{"compound": "Au2SrGeSe4", "space_group": "I222, orthorhombic", "method": "r2SCAN meta-GGA", "refractive index for light polarized along the a axis": 2.942, "refractive index for light polarized along the b axis": 2.500, "refractive index for polarisation parallel to the c-axis": 2.755}